Computed values

formula	symmetry	case	theory	remark	result
Ta$_2$CAs	No. 194	-	DFT-r2SCAN	-	intensity reflection coefficient at 450 nm 46 %; intensity reflection coefficient at 550 nm 53 %; intensity reflection coefficient at 633 nm 54 %; intensity reflection coefficient at 650 nm 54 %
Zr3Cu3O	Fd-3m	-	DFT-r2SCAN	-	average QTAIM charge of Zr 1.29 e; average QTAIM charge of Cu -0.78 e; average QTAIM charge of O -1.52 e
BaSrNiRh	No. 160	-	r²SCAN+rVV10	-	d ln μ/d ln V of the magnetic moment μ -2.89; bulk modulus 20.1 GPa
BaSr5SSe3Te2	Cm	-1.6% uniaxial strain along [100]	DFT-PBEsol	-	theoretical band-gap energy 1.6 eV
Na2HfReO6	I4/m	-	DFT-r2SCAN	-	number of electrons in occupied 5d states per Hf atom 1.9; occupied Hf 5d band centre relative to E$_F$ -5.48 eV; number of electrons in occupied 5d states per Re atom 4.0; occupied Re 5d band centre relative to E$_F$ -6.49 eV; number of electrons in occupied 2p states per O atom 4.9; occupied O 2p band centre relative to E$_F$ -4.81 eV
ErIr3B2	P6/mmm	-	DFT-r2SCAN	-	avg. Bader vol. (Er) 14.0 Å^3; avg. Bader vol. (Ir) 17.2 Å^3; avg. Bader vol. (B) 6.9 Å^3
L11 NiCu	R-3m	-	DFT-r2SCAN	-	density 9.33 g/cc; formation energy ΔE$_{cp}$ relative to the most competing phases 39 meV atom⁻¹; cohesive energy 4.23 eV atom⁻¹; density of states at the Fermi level 0.58 per eV per atom
Mg$_5$ZnO$_6$	No. 12	magnesium self-interstitial	r²SCAN with HSE06 band edges	further charges may be stable	no. of unpaired e⁻ (charge +2) 0.00; no. of unpaired e⁻ (charge +1) 1
amorphous SnInO$_x$ (Sn:In = 79:21)	-	-	r²SCAN+rVV10	a learned potential made the glass	mean Born effective charge of indium 3.44 e; mean Born effective charge of oxygen -2.10 e; mean Born effective charge of tin 4.12 e
Mg14CoCrO16	Pmmm	-	r²SCAN+U	-	magnetization M 0.2 Bohr magnetons per atom
ZnS	No. 180	temperature: 600, doping: 20	r²SCAN with spin-orbit coupling	-	electron conductivity effective mass m*$_c$ (n = 10²⁰ cm⁻³, T = 600 K) 0.24 m_0; doping-optimized n-type power factor at 600 K for a 10 fs scattering time 4.8 μW/(cm K²); maximum n-type power factor along the best axis at 600 K (τ = 10 fs) 33.3 μW/(cm K²); conductivity effective mass at a hole concentration of 10²⁰ cm⁻³ and 600 K 0.55 m_0; maximum p-type power factor at 600 K (τ = 10 fs) 33.9 μW/(cm K²); doping-optimized p-type power factor along the most favorable axis at 600 K for a 10 fs scattering time 72.6 μW/(cm K²)
Ca$_4$MgTe$_5$	No. 166	at a temperature of 300 K	r²SCAN+rVV10	-	ω at 50% κ$_{ph}$ accumulation 52 cm-1; ω at 90% κ$_{ph}$ accumulation 98 cm-1
SrZnNi$_2$F$_8$	No. 65	-	r²SCAN+U	-	minimum Ni–F interatomic distance 1.98 Å; minimum Zn–F interatomic distance 2.00 Å; minimum Sr–F interatomic distance 2.34 Å
amorphous Al3O3N	-	Ga on Al's site, mean over sites	DFT-HSE06	this method missed its lab check in oxides; a learned potential made the glass; only 3 of 6 sites gave a value; often inside a band	unrelaxed charge transition level from E$_{VBM}$, -1 → -2 in the -1 geometry 4.85 eV; E$_{CBM}$ − ε$_{vert}$(-1→-2) -0.36 eV
Zn$_2$(BO$_3$)(OH)	No. 4	holes	HSE06 + spin-orbit coupling	-	Seebeck coefficient at 900 K and a carrier concentration of 1e+18 cm⁻³ 818 μV/K; Seebeck coefficient at 900 K and a carrier concentration of 1e+19 cm⁻³ 620 μV/K; Seebeck coefficient at 900 K and a carrier concentration of 1e+20 cm⁻³ 421 μV/K; Seebeck coefficient at 900 K and a carrier concentration of 1e+21 cm⁻³ 222 μV/K
Rb$_6$AmO$_6$	No. 148	-	DFT-HSE06	-	theoretical band-gap energy 2.1 eV